Simulation summary

According to r²SCAN+D3(BJ), monoclinic HfSnSe4 (C2/m, monoclinic) has a unit cell volume of 312.2 Å³, a number of formula units Z of 2 and a volume per atom of 26.02 Å³.
At the r²SCAN level, monoclinic Ag3Ga2Al2 (C2/m, monoclinic) shows a unit cell volume of 250.0 Å³ and a number of atoms in the cell of 14.
According to GGA-PBEsol, rhombohedral TiNbC (R3m, rhombohedral) has a unit cell volume (hexagonal axes) of 120.1 Å³ and a number of formula units Z of 3.
At the GFN1-xTB (tight binding) level, Sn2GeSi (R3m) shows a unit cell volume (hexagonal axes) of 334.8 Å³, a number of atoms in the cell of 12 and a volume per atom of 27.90 Å³.